Formula; Space group; Case; Functional; Heat of solution of Se on C's site [eV]; Heat of solution of Se on C's site at saturation [eV]; Change of volume by one atom of Se on C's site [Å³]
rock-salt TaC; Fm-3m; dilute Se solute; r²SCAN; 3.27; 4.33; 14.2